Sr2Zn17 (R-3m) by DFT (r2SCAN) → unit cell volume (hexagonal axes) 941.6 Å³, number of atoms in the cell 57
PbHgSSe (No. 156) by hybrid DFT (HSE06) → unit cell volume (4 atoms) 129.7 Å³
GaAlPAs (No. 25) by WC → unit cell volume 86.04 Å³, number of formula units Z 1
Mn-Fe-Co-Al compound Mn2FeCoAl2 (No. 99) by N12 → unit cell volume (Z = 1) 67.69 Å³
TiSTe (No. 187) by rVV10 → unit cell volume (6 atoms) 140.7 Å³
barium hydride (No. 62) by DFT (r2SCAN) → unit cell volume (12 atoms) 224.8 Å³
Sc-Pt compound ScPt7 (No. 225) by MACE-MPA-0 (machine-learned potential) → unit cell volume 510.2 Å³, number of atoms in the cell 32
cobalt zinc telluride (CoZnTe2) (No. 164) by SevenNet-l3i5 (machine-learned potential) → unit cell volume 80.55 Å³, number of atoms in the cell 4, volume per atom 20.14 Å³
Ti2Nb2C3N (No. 65) by DFT (r2SCAN) → unit cell volume 169.5 Å³, number of atoms in the cell 16
vanadium arsenide (VAs4) (No. 15) by DFT (LDA) → unit cell volume (Z = 4) 369.4 Å³
Sn3Ge3Se2Te4 (No. 8) by DFT-PBEsol → unit cell volume (Z = 2) 651.3 Å³
Mg-Ni-In compound Mg6Ni2In (No. 71) by DFT (r2SCAN) → unit cell volume 683.6 Å³, number of formula units Z 4, volume per atom 18.99 Å³
FeB-type YPt by vdW-DF-cx → unit cell volume 172.0 Å³, number of atoms in the cell 8
Cu-Pd-Sn compound CuPd2Sn (No. 225) by MS2 → unit cell volume (16 atoms) 241.9 Å³
LiSiB3 (No. 166) by DFT (r2SCAN) → unit cell volume (hexagonal axes, 30 atoms) 347.1 Å³, volume per atom 11.57 Å³
Pt-Au compound PtAu (No. 221) by PET-OMAD-S (machine-learned potential) → unit cell volume 32.02 Å³, number of formula units Z 1, volume per atom 16.01 Å³
ThNi2H6 (P6/mmm) by DFT (r2SCAN) → unit cell volume 71.82 Å³, number of atoms in the cell 9
SrNi2Zn2 (Fmmm) by HSEsol → unit cell volume (Z = 4) 340.9 Å³
rubidium telluride (RbTe) (No. 55) by DFT-PBEsol → unit cell volume 303.6 Å³, number of atoms in the cell 8, volume per atom 37.95 Å³
Ni-Mo compound NiMo (No. 221) by DFT-PBE → unit cell volume 26.75 Å³, number of formula units Z 1, volume per atom 13.38 Å³
cadmium zinc telluride (CdZnTe2) (No. 115) by PET-OMAD-S (machine-learned potential) → unit cell volume 124.1 Å³, number of formula units Z 1, volume per atom 31.02 Å³
strontium iron osmium oxide (Sr2FeOsO6) (No. 225) by DFT-PBE → unit cell volume 500.5 Å³, number of formula units Z 4, volume per atom 12.51 Å³
thallium mercury chloride (TlHgCl3) (No. 62) by DFT (r2SCAN) → unit cell volume 565.8 Å³, number of formula units Z 4, volume per atom 28.29 Å³
cubic perovskite potassium niobate by DFT (r2SCAN) → unit cell volume (Z = 1) 63.84 Å³, volume per atom 12.77 Å³
barium pernitride (No. 15) by r2SCAN+SOC → unit cell volume 221.5 Å³, number of atoms in the cell 12
hafnium molybdenum germanide (HfMoGe4) (No. 12) by PET-OMat-S (machine-learned potential) → unit cell volume 200.3 Å³, number of atoms in the cell 12, volume per atom 16.69 Å³
magnesium zinc oxide (Mg2ZnO3) (No. 164) by DFT-PBE → unit cell volume 58.74 Å³, number of atoms in the cell 6
La7Ni8ScO16(O2)8 (No. 1) by r2SCAN+U → unit cell volume (48 atoms) 608.2 Å³
sodium aluminum molybdate (No. 15) by DFT (r2SCAN) → unit cell volume (Z = 4) 672.0 Å³
Y2In2Ge2N (No. 139) by PET-OMAD-S (machine-learned potential) → unit cell volume 291.1 Å³, number of atoms in the cell 14, volume per atom 20.79 Å³
InSb3S2Te4 (No. 6) by r2SCAN+D3(BJ) → unit cell volume (10 atoms) 298.7 Å³, volume per atom 29.87 Å³
AlSb (F-43m) by PBEsol+D3 → unit cell volume (8 atoms) 233.7 Å³